First-principles data

DFT (LDA) run on rhombohedral Zr4TiN5 (space group #166) finished: cell volume (hexagonal axes) = 334.9 Å³, number of formula units Z = 3
DFT-PBEsol run on tetragonal LiAuMoO4 (space group #82) finished: unit cell volume (Z = 2) = 213.2 Å³, volume per atom = 15.23 Å³
DFT (r2SCAN) run on orthorhombic BaMg4Si2 (space group #65) finished: unit-cell volume = 331.7 Å³, number of formula units Z = 2
r2SCAN+rVV10 run on monoclinic germanous oxide (GeO) (space group #11) finished: volume of the unit cell = 62.69 Å³, number of atoms in the cell = 4, volume per atom = 15.67 Å³
DFT (r2SCAN) run on hexagonal Ca3Ag5F12 (space group #189) finished: cell volume V (20 atoms) = 287.2 Å³
DFT (r2SCAN) run on orthorhombic La2Ni2Ga3Sn (space group #65) finished: conventional cell volume = 330.9 Å³, number of atoms in the cell = 16, volume per atom = 20.68 Å³
DFT (r2SCAN) run on orthorhombic Zn2ScTi2TaO10 (space group #59) finished: unit cell volume = 773.1 Å³, number of atoms in the cell = 64
DFT-PBEsol run on trigonal Al5GaN4AsP (space group #143) finished: cell volume V = 164.5 Å³, number of atoms in the cell = 12
RPBE run on α-zirconium monosilicide (space group #62) finished: volume of the conventional unit cell (Z = 4) = 144.4 Å³
DFT (r2SCAN) run on rhombohedral Ba2AcNbO6 (space group #148) finished: volume of the unit cell (hexagonal axes, Z = 3) = 503.4 Å³
r2SCAN+D3(BJ) run on Sb4SeTe5 (space group Cm) finished: volume of the conventional unit cell = 647.2 Å³, number of formula units Z = 2
r2SCAN+U run on cubic Er2V2O7 (space group #227) finished: conventional cell volume = 980.3 Å³, number of atoms in the cell = 88
DFT (r2SCAN) run on tetragonal YGa2Al2 (space group #139) finished: volume of the unit cell = 188.4 Å³, number of formula units Z = 2
DFT-PBEsol run on tetragonal TiGeO4 (space group #141) finished: volume of the unit cell = 250.9 Å³, number of formula units Z = 4, volume per atom = 10.45 Å³
r2SCAN+rVV10 run on orthorhombic SbTeBr (space group #62) finished: conventional cell volume = 393.1 Å³, number of atoms in the cell = 12, volume per atom = 32.76 Å³
MACE-MPA-0+D3(BJ) (machine-learned potential) run on hexagonal TeAsI (space group #186) finished: unit cell volume = 188.2 Å³, number of atoms in the cell = 6, volume per atom = 31.37 Å³
DFT (r2SCAN) run on orthorhombic RhPt5 (space group #65) finished: volume of the conventional unit cell = 180.4 Å³, number of atoms in the cell = 12, volume per atom = 15.03 Å³
DFT (r2SCAN) run on SrHg2Bi (space group Cmcm) finished: cell volume = 468.3 Å³, number of formula units Z = 4
rMS-RPBEl run on hexagonal VPtGa (space group #194) (remark: not the ground state; doubtful) finished: conventional cell volume (6 atoms) = 85.98 Å³
PET-MAD-S 1.6 (machine-learned potential) run on rhombohedral KNa2Au3P2 (space group #166) finished: volume of the unit cell (hexagonal axes) = 563.3 Å³, number of formula units Z = 3
DFT (r2SCAN) run on tetragonal Ni2Pd3 (space group #129) finished: volume of the unit cell (Z = 2) = 132.4 Å³, volume per atom = 13.24 Å³
DFT (r2SCAN) run on monoclinic BaIr2Si2 (space group #14) finished: unit-cell volume = 411.4 Å³, number of formula units Z = 4
r2SCAN+rVV10 run on tetragonal Tb5SiTe4 (space group #87) finished: unit-cell volume (20 atoms) = 565.6 Å³
DFT-PBEsol run on tetragonal LuAg2GaS4 (space group #82) finished: unit cell volume (16 atoms) = 364.9 Å³